Simulation summary

Compound, Space group, Functional, Result
MgAgBr3, R-3, r2SCAN, "volume of the unit cell (hexagonal axes, Z = 6) 814.3 Å³"
Ge1 Y1 Zn2, "P4/mmm, no. 123", LDA, volume of the unit cell (4 atoms) 69.32 Å³
Ag1 S3 Th1 Tl1, "Cmcm, no. 63", r2SCAN, cell volume V (24 atoms) 629.8 Å³
Am1 Cl1 Cu6 O8, "Fm-3m, no. 225", r²SCAN+U, unit cell volume (64 atoms) 796.2 Å³; volume per atom 12.44 Å³